Simulation summary

Compound; Symmetry; Case; Method; Remark; Highest zone-center phonon [cm⁻¹]
Hf2InSi2; Immm; -; PET-OMat-S (machine-learned potential); without LO-TO splitting; 442
BaCaBeSb2; Cmc21; at 1.5 GPa; PET-MAD-S 1.6+D3(BJ) (machine-learned potential); without LO-TO splitting; 388
TiWNiAl; F-43m, No. 216; -; optPBE-vdW; without LO-TO splitting; 299
BaGdCuSe3; Cmcm, No. 63; -; r²SCAN+rVV10; without LO-TO splitting; 195